DFT results

Ni2In in Fd-3m by HSE12s => unit cell volume 324.7 Å³, number of formula units Z 8, volume per atom 13.53 Å³
Mg$_4$STe$_3$ in #160 by DFT (r2SCAN) => conventional cell volume (hexagonal axes) 736.7 Å³, number of formula units Z 3